Simulation summary

Al4 Au3 Ba2 Pd1 (P4̄m2) by DFT-r2SCAN -> optical absorption per unit volume of a small spherical particle in water between 400 and 700 nm 26 μm²/μm³, optical absorption per unit volume of a small spherical particle in water between 700 and 1350 nm 4.7 μm²/μm³
Fe4 Pt1 Ti1 (F4̄3m) by DFT-r2SCAN -> optical absorption per unit volume of a small spherical particle in water between 400 and 700 nm 13 μm²/μm³, optical absorption per unit volume of a small spherical particle in water between 700 and 1350 nm 3.5 μm²/μm³
As1 Sn1 Sr1 (P4/nmm) by r²SCAN+rVV10 -> optical absorption per unit volume of a small spherical particle in water between 400 and 700 nm 22 μm²/μm³, optical absorption per unit volume of a small spherical particle in water between 700 and 1350 nm 9.8 μm²/μm³
HfTaFe2 (Fm-3m) by DFT-r2SCAN -> optical absorption per unit volume of a small spherical particle in water between 400 and 700 nm 10 μm²/μm³, optical absorption per unit volume of a small spherical particle in water between 700 and 1350 nm 4.9 μm²/μm³
As1 Ga3 La2 Pt4 (P4̄m2) by DFT-r2SCAN -> optical absorption per unit volume of a small spherical particle in water between 400 and 700 nm 23 μm²/μm³, optical absorption per unit volume of a small spherical particle in water between 700 and 1350 nm 5.5 μm²/μm³
WMoRhPt (Pmmm) by DFT-r2SCAN -> optical absorption per unit volume of a small spherical particle in water between 400 and 700 nm 8.3 μm²/μm³, optical absorption per unit volume of a small spherical particle in water between 700 and 1350 nm 3.3 μm²/μm³
Co1 Se3 Sn1 (P2₁/m) by r²SCAN+rVV10 -> optical absorption per unit volume of a small spherical particle in water between 400 and 700 nm 15 μm²/μm³, optical absorption per unit volume of a small spherical particle in water between 700 and 1350 nm 4.0 μm²/μm³
La2PdAu3Sn4 (P-4m2) by DFT-r2SCAN -> optical absorption per unit volume of a small spherical particle in water between 400 and 700 nm 17 μm²/μm³, optical absorption per unit volume of a small spherical particle in water between 700 and 1350 nm 6.2 μm²/μm³
Ca2 Ni1 Rh1 (R3m) by r²SCAN+rVV10 -> optical absorption per unit volume of a small spherical particle in water between 400 and 700 nm 20 μm²/μm³, optical absorption per unit volume of a small spherical particle in water between 700 and 1350 nm 9.2 μm²/μm³
Cu1 Ga3 Hf2 (Cm) by DFT-r2SCAN -> optical absorption per unit volume of a small spherical particle in water between 400 and 700 nm 12 μm²/μm³, optical absorption per unit volume of a small spherical particle in water between 700 and 1350 nm 5.7 μm²/μm³
B2 Nb3 Ru5 (P4/mbm) by DFT-r2SCAN -> optical absorption per unit volume of a small spherical particle in water between 400 and 700 nm 5.8 μm²/μm³, optical absorption per unit volume of a small spherical particle in water between 700 and 1350 nm 1.8 μm²/μm³
Ga2 Ir2 Mg1 Sr1 (P3̄m1) by DFT-r2SCAN -> optical absorption per unit volume of a small spherical particle in water between 400 and 700 nm 22 μm²/μm³, optical absorption per unit volume of a small spherical particle in water between 700 and 1350 nm 4.5 μm²/μm³
Ru2Ir (Cm) by DFT-r2SCAN -> optical absorption per unit volume of a small spherical particle in water between 400 and 700 nm 5.8 μm²/μm³, optical absorption per unit volume of a small spherical particle in water between 700 and 1350 nm 3.0 μm²/μm³
Ba1 In5 (P6/mmm) by DFT-r2SCAN -> optical absorption per unit volume of a small spherical particle in water between 400 and 700 nm 11 μm²/μm³, optical absorption per unit volume of a small spherical particle in water between 700 and 1350 nm 2.9 μm²/μm³
ZrPd8Al2 (Immm) by DFT-r2SCAN -> optical absorption per unit volume of a small spherical particle in water between 400 and 700 nm 13 μm²/μm³, optical absorption per unit volume of a small spherical particle in water between 700 and 1350 nm 5.3 μm²/μm³
Ti2NbMo (F-43m) by DFT-r2SCAN -> optical absorption per unit volume of a small spherical particle in water between 400 and 700 nm 13 μm²/μm³, optical absorption per unit volume of a small spherical particle in water between 700 and 1350 nm 5.0 μm²/μm³
Au6 Ba2 Cu1 Ga1 (R3̄m) by DFT-r2SCAN -> optical absorption per unit volume of a small spherical particle in water between 400 and 700 nm 24 μm²/μm³, optical absorption per unit volume of a small spherical particle in water between 700 and 1350 nm 7.0 μm²/μm³
Ag1 Pd6 Ti1 (P4/mmm) by DFT-r2SCAN -> optical absorption per unit volume of a small spherical particle in water between 400 and 700 nm 10 μm²/μm³, optical absorption per unit volume of a small spherical particle in water between 700 and 1350 nm 3.7 μm²/μm³
LuNbB4 (P6/mmm) by DFT-r2SCAN -> optical absorption per unit volume of a small spherical particle in water between 400 and 700 nm 14 μm²/μm³, optical absorption per unit volume of a small spherical particle in water between 700 and 1350 nm 4.8 μm²/μm³
Hf2 Pt2 Sn1 (P4/mbm) by DFT-r2SCAN -> optical absorption per unit volume of a small spherical particle in water between 400 and 700 nm 13 μm²/μm³, optical absorption per unit volume of a small spherical particle in water between 700 and 1350 nm 3.7 μm²/μm³
Au1 Ir1 Sb4 (P2₁/c) by DFT-r2SCAN -> optical absorption per unit volume of a small spherical particle in water between 400 and 700 nm 10 μm²/μm³, optical absorption per unit volume of a small spherical particle in water between 700 and 1350 nm 2.5 μm²/μm³
BaSrAuAl (R3m) by r²SCAN+rVV10 -> optical absorption per unit volume of a small spherical particle in water between 400 and 700 nm 53 μm²/μm³, optical absorption per unit volume of a small spherical particle in water between 700 and 1350 nm 7.3 μm²/μm³
Ga6 Ir7 Y4 (Im3̄m) by DFT-r2SCAN -> optical absorption per unit volume of a small spherical particle in water between 400 and 700 nm 11 μm²/μm³, optical absorption per unit volume of a small spherical particle in water between 700 and 1350 nm 7.1 μm²/μm³
Ag1 Sc1 Te3 (P2₁/m) by r²SCAN+rVV10 -> optical absorption per unit volume of a small spherical particle in water between 400 and 700 nm 8.9 μm²/μm³, optical absorption per unit volume of a small spherical particle in water between 700 and 1350 nm 2.3 μm²/μm³